Calculated properties

1. rock salt rubidium hydride (space group Fm-3m): LDA maximum zone-centre vibrational frequency of the computational cell 610.5 cm⁻¹, Poisson's ratio from the Hill-averaged bulk and shear moduli 0.222, speed of sound (longitudinal, polycrystalline) 3.089 km/s, transverse wave speed c_T in a polycrystalline solid 1.846 km/s, θ_D from elastic constants 210.4 K